Simulation summary

Crystal; Symmetry; System; Functional; Formation energy [eV/atom]
Ni6NbSc; Pmm2, #25; -; MS2; -0.29
Nb0.222Cr0.778Si2; P6222; random alloy; DFT (r2SCAN); -0.25
Am6CdSi2S14; P3, #143; -; DFT (r2SCAN); -1.57
Fe7Pt; Cmmm; -; DFT (PBEsol); 0.05